Simulation summary

At the r2SCAN+rVV10 level, Pu2Br5 (P2_1/m) shows a spin polarization of the current of 100 %. At the r²SCAN level, Ba7Ru4O15Br2 (R-3m) shows a spin polarization of the current of 100 %. According to r²SCAN, NiPd (Pmma) has a spin polarization of the current of 25 %. According to r2SCAN+U, TlNp2Br8 (P-1) has a spin polarization of the current of 100 %. According to r2SCAN+rVV10, Ba2PdUS5 (Cmc2_1) has a spin polarization of the current of 6 %. At the r2SCAN+rVV10 level, Rb2PuZrTe4 (P2/m) shows a spin polarization of the current of 100 %. At the r2SCAN+rVV10 level, C45H27EuO6 (P1) shows a spin polarization of the current of 67 %.